First-principles data

According to r²SCAN, strontium yttrium oxide [#227] has a 1D u_rms(Sr) at 0 K of 0.039 Å, a 1D u_rms(Y) at 0 K of 0.035 Å and a 1D u_rms(O) at 0 K of 0.056 Å.
At the r²SCAN+U level, FeRhTeO6 [#102] shows a splitting between the top valence band and the next same-spin band of 0.00 eV.
At the r²SCAN level, SrIrGe [#187] shows a worst-axis resistivity scaling figure of merit ρ0 × λ of 39.1 ×10⁻¹⁶ Ω m².
According to GGA-PBEsol, HfTiNiSi3 [#38] has a mean atomic volume of 14.6 A^3/atom.